palladous sulfate (PdSO4) (#15) | DFT-r2SCAN | lattice vibrational entropy at 50 K: 11.4 J/(mol K) | lattice vibrational entropy at 100 K: 31.8 J/(mol K) | lattice vibrational entropy at 200 K: 71.4 J/(mol K) | lattice vibrational entropy at 298 K: 105.6 J/(mol K) | lattice vibrational entropy at 600 K: 185.4 J/(mol K) | lattice vibrational entropy at 1000 K: 254.4 J/(mol K)